Compound & Symmetry & Case & Method & Remark & Result \\
\hline
RbPbNpCl6 & P-31c, No. 163 & - & r²SCAN+rVV10 & - & distance to the next valence band of its spin 0.00 eV; distance to the valence top of the other spin 2.32 eV \\
TiAl3(112) on top of Sr2Ru3O10(100) & - & - & r²SCAN+rVV10 & - & work of separation 3.34 J/m²; shortest distance across 1.79 Å; contact potential 0.128 eV \\
ordered ZnTe0.25Se0.75 & R3m, No. 160 & - & r²SCAN+rVV10 & - & density 5.46 g/cm³; energy above competing phases 23 meV/atom; cohesive energy 2.90 eV/atom \\
MgBeSe2 & I-42d, No. 122 & substitutional N impurity at the Se site (NSe) & r²SCAN with HSE06 band edges & further charges may be stable & unpaired electrons (charge 0) 1; unpaired electrons (charge -1) 0.00 \\